Computed values

| Formula | Symmetry | Case | Method | Remark | Result |
|---|---|---|---|---|---|
| Sr2SnO4 | Cmce | interstitial O (O_i), at the allowed chemical potentials that minimize its formation energy | r²SCAN with HSE06 band edges | further charges may be stable | E_form (EF at midgap) 1.72 eV |
| Sn(SO4)2·2H2O | P2_1/c | - | r²SCAN and r²SCAN+rVV10 | - | electronic dielectric constant 2.61; ionic contribution to the dielectric constant 3.57; refractive index (RI) 1.62; refractive index anisotropy (Δn) 0.047; sub-gap reflectivity R 0.056; electronic polarisability 14.9 Å³ per formula unit |
| Hf3Ni4Si2 | P-62m | - | r2SCAN | - | cell volume per atom 14.3 A^3/atom |
| NaNi2O4 | P2/m | - | r²SCAN+U | the magnetic order is undecided | maximum magnetic moment on an individual atom 0.97 μB; magnetization 0.15 T; lowest energy among non-FM spin configurations, referenced to FM 0.2 meV per magnetic atom |
| PtAs2(100)/LiF(100), coincidence cell 2 | - | - | r²SCAN+rVV10 | - | ideal work of separation (W_sep) 0.284 J/m²; shortest interatomic distance across the interface 2.95 angstrom; dipole-induced potential shift at the interface 0.283 eV |
| AgCd2InS4 | I-42m | - | r²SCAN+rVV10 | - | thermal pressure slope ∂Pth/∂T along a at room temperature 0.61 MPa/K; thermal pressure coefficient along the b axis at room temperature 0.61 MPa/K; thermal pressure coefficient along the c axis at room temperature 0.53 MPa/K |
| BaBi4O6Br2 | I4/mmm | - | r²SCAN with spin–orbit coupling | The undoped crystal's own electrons and holes change the coefficient by 10 μV/K or more up to 10²¹ per cm³ at 300 K, up to 10²¹ at 600 K and up to 10²¹ at 900 K, and the second set's often at heavier doping and lower temperature too. Those values, of which some even have their sign reversed, hang on the overlap, and on giving electrons and holes the same relaxation time. r2SCAN can close a real gap | σa/τ (undoped, 300 K) 34 ×10¹⁸ per Ω m s; σa/τ (undoped, 600 K) 36 ×10¹⁸ per Ω m s; σa/τ (undoped, 900 K) 39 ×10¹⁸ per Ω m s; intrinsic electrical conductivity in the c direction divided by the relaxation time at room temperature 0.28 ×10¹⁸ per Ω m s; intrinsic electrical conductivity in the c direction divided by the relaxation time at 600 K 0.26 ×10¹⁸ per Ω m s; intrinsic electrical conductivity in the c direction divided by the relaxation time at 900 K 0.22 ×10¹⁸ per Ω m s |
| Sc2Ga2Te | R-3m | - | r2SCAN | - | density of electronic states at εF 0.16 per eV per atom |
| Lu2H2ClI3 | P3m1 | - | r²SCAN+D3(BJ) | - | harmonic average of the effective mass of holes over crystal directions 1.078 m0 |
| Ba2H3Br | P-3m1 | - | HSE06 | - | electronic dielectric constant 3.87; refractive index (RI) 1.97; refractive index anisotropy (Δn) 0.087; sub-gap reflectivity R 0.106; electronic polarisability 15.3 Å³ per formula unit |
| Cu6SnGe | P-6m2 | 119Sn Mössbauer spectrum | r2SCAN | - | δIS (Sn, rel. to CaSnO3 or SnO2) 1.53 mm/s; quadrupolar splitting for Sn 0.00 mm/s |
| Ba2YAg5S6 | C2/m | - | HSE06 | - | calculated band gap 2.24 eV |
| Rh2Pt5 | C2/m | - | r2SCAN | - | ρλ product along the least favorable axis 6.99 ×10⁻¹⁶ Ω m²; transport spin polarization 8 % |
| amorphous Hf30.5Zr5O51.6N12.9 | - | - | r²SCAN+rVV10 | a learned potential made the glass | mass density ρm 9.039 g/cc; E-modulus 144.440 GPa; cation coordination number (mean) 6.117; mean bond distance 2.122 angstrom; formation energy -3.264 eV/atom |
| Ti2Pt2InSb | I-42d | - | r2SCAN | - | E_above_hull 0.0 meV atom⁻¹; cohesive energy Ec 5.17 eV/atom; mass per unit volume 10.1 g/cc; formation energy per atom including spin-orbit coupling -0.884 eV/atom |
| K2Pd2UTe4 | C2/m | - | r²SCAN+rVV10 | - | principal component of the electric field gradient at the potassium site -0.76 ×10²¹ V/m²; asymmetry parameter η of the K EFG tensor 0.45; size of the K NMR quadrupolar coupling CQ 1.11 MHz; position of the highest-frequency peak in the potassium NQR spectrum 0.572 MHz |
| Rb2HgTcCl6 | C2/m | - | r²SCAN+rVV10 | - | E_above_hull 121 meV atom⁻¹; cohesive energy Ec 3.15 eV/atom; mass per unit volume 3.14 g/cc; formation energy per atom including spin-orbit coupling -1.446 eV/atom |
| YAgTe2 | P-42_1m | interstitial Te (Te_i), at the allowed chemical potentials that minimize its formation energy | r²SCAN+rVV10 with HSE06 band edges | - | E_form at the VBM (q = +4) 2.44 eV; E_form at the VBM (q = +3) 1.89 eV; E_form at the VBM (q = +2) 1.54 eV; E_form at the VBM (q = 0) 1.47 eV; E_form at the VBM (q = -1) 2.60 eV; E_form at the VBM (q = -2) 4.02 eV |
| Ta2NiGe | P-1 | - | r2SCAN | - | CIE 1976 lightness 76; a* (CIELAB colour) 2; yellowness (b*) 2; C* 3 |
| Y6Ru5Cu | Immm | 99Ru Mössbauer spectrum | r2SCAN | - | mean isomer shift δ with respect to metallic ruthenium -0.16 mm/s |
| ZrAl2B6 | R-3m | - | LDA | - | E_f -0.31 eV/atom |
| CaCo2N2 | I4/mcm | - | r2SCAN | - | intraband plasma frequency 2.49 eV; Fermi velocity vF (rms) 4.25 ×10⁵ m/s; electrical resistivity times electron MFP 36.2 ×10⁻¹⁶ Ω m²; minimum plasma frequency 0.68 eV; ωp,max 3.01 eV; ρ × λ (best axis) 25.2 ×10⁻¹⁶ Ω m² |
| Ba2Sr5Au4 | C2/m | - | r2SCAN | - | principal component of the electric field gradient at the barium site 2.21 ×10²¹ V/m²; size of the Ba NMR quadrupolar coupling CQ 12.6 MHz; position of the highest-frequency peak in the barium NQR spectrum 6.34 MHz |
| La4Pt3Cu | Pmm2 | - | r2SCAN | - | reflectance at 450 nm 43 %; reflectance at 550 nm 42 %; reflectance at 633 nm 43 %; reflectance at 650 nm 44 % |
| CaPt4Zn8 | I4/mmm | - | r2SCAN | - | N(EF) including spin-orbit coupling 0.34 per eV per atom; E_coh with spin-orbit coupling 3.18 eV/atom |
| BaCo2B2 | I4/mmm | (101) surface, 13.7 Å film | HSE12 | - | E_vac − EF 3.61 eV |
| amorphous arsenic-tellurium-selenium (42 at.% As, 39 at.% Te and 19 at.% Se) | - | - | r²SCAN with HSE06's shift | a learned potential made the glass; this method failed a lab check: Tauc gap, between like materials | calculated Eg (Tauc) 0.823 eV |
| AuCAs | Pm | - | r²SCAN+rVV10 | - | magnetic moment per atom 0.00 μB per atom |
| Mg2ZnSb6 | I4_122 | - | r²SCAN+rVV10 | - | mass per unit volume 5.27 g/cc; energy relative to the most stable decomposition products 59 meV atom⁻¹; cohesive energy Ec 2.60 eV/atom |
| Ti6RhAu | Pm-3 | - | r2SCAN | - | E_f -0.41 eV/atom |
| NbAu3Zn2 | P4/mmm | - | PBEsol | - | cell volume per atom 15.9 A^3/atom |
| NiSb(10-10)/AlP(100) | - | - | r²SCAN+rVV10 | - | shortest interatomic distance across the interface 2.20 angstrom; dipole-induced potential shift at the interface -0.782 eV |